Computed values

1. Ti3CrN4 (space group Pm-3m): WC (remark: doubtful: it includes the strain energy of another functional's geometry) TiN–CrN mixing energy (Fm-3m endmembers as reference) -30.25 meV/atom